{"compound": "Sc5Al", "space_group": "Cmmm", "method": "DFT (r2SCAN)", "log-log slope of magnetic moment versus volume": 0.91, "bulk modulus [GPa]": 62.3}
{"compound": "Ti2MnCoIr2Ga2", "space_group": "P-4m2", "method": "DFT (r2SCAN)", "log-log slope of magnetic moment versus volume": 0.85, "bulk modulus [GPa]": 183}
{"compound": "Fe4Pd5Pt4", "space_group": "I4/m", "method": "DFT (r2SCAN)", "log-log slope of magnetic moment versus volume": 0.20, "bulk modulus [GPa]": 204}
{"compound": "Mn2Fe3Sb(PO4)6", "space_group": "R3", "method": "r2SCAN+U", "log-log slope of magnetic moment versus volume": 0.07, "bulk modulus [GPa]": 138}
{"compound": "Co2Al", "space_group": "P-3m1", "method": "DFT (r2SCAN)", "log-log slope of magnetic moment versus volume": 0.88, "bulk modulus [GPa]": 174}
{"compound": "Zr3Mn8Al", "space_group": "P3m1", "method": "DFT (r2SCAN)", "log-log slope of magnetic moment versus volume": 1.39, "bulk modulus [GPa]": 77.7}
{"compound": "Gd2Cu2In", "space_group": "P4/mbm", "method": "DFT (r2SCAN)", "log-log slope of magnetic moment versus volume": 0.04, "bulk modulus [GPa]": 74.6}
{"compound": "NiPd4Al", "space_group": "Cmmm", "method": "DFT (r2SCAN)", "log-log slope of magnetic moment versus volume": 1.17, "bulk modulus [GPa]": 178}
{"compound": "NbNiRhIr", "space_group": "Pmmm", "method": "DFT (r2SCAN)", "log-log slope of magnetic moment versus volume": 2.05, "bulk modulus [GPa]": 271}
{"compound": "NiPd3Cu4", "space_group": "P4/mmm", "method": "DFT (r2SCAN)", "log-log slope of magnetic moment versus volume": 2.86, "bulk modulus [GPa]": 174}
{"compound": "MnAl", "space_group": "Pnma", "method": "DFT (r2SCAN)", "log-log slope of magnetic moment versus volume": 0.94, "bulk modulus [GPa]": 97.4}
{"compound": "Li7Nb12O24", "space_group": "P-1", "method": "DFT (r2SCAN)", "log-log slope of magnetic moment versus volume": 0.19, "bulk modulus [GPa]": 98.3}